compound	symmetry	method	result
Hf3Te2	I4/mmm	rVV10	volume of the unit cell (10 atoms) 256.0 Å³; volume per atom 25.60 Å³
hexagonal In3 La1 Pt2	P6/mmm	r2SCAN	conventional cell volume 133.3 Å³; number of formula units Z 1
monoclinic Au3 Pd1 Pt8	C2/m	MACE-MPA-0 (machine-learned potential)	conventional cell volume (24 atoms) 389.5 Å³
orthorhombic Al2 Si4 Ta3	Fddd	r2SCAN	volume of the unit cell (72 atoms) 1078 Å³
trigonal Cu2 O4 Si1 Zn1	P-3m1	PBEsol	conventional cell volume 85.21 Å³; number of atoms in the cell 8; volume per atom 10.65 Å³
trigonal S3 Se1 Te2 Zr3	P31m	LDA	unit-cell volume 216.7 Å³; number of formula units Z 1; volume per atom 24.08 Å³
MgCd3Se4	P-43m	r2SCAN	unit cell volume 225.3 Å³; number of formula units Z 1; volume per atom 28.16 Å³
cubic Ca1 Cu1 O3	Pm-3m	PBEsol	volume of the unit cell (Z = 1) 52.55 Å³; volume per atom 10.51 Å³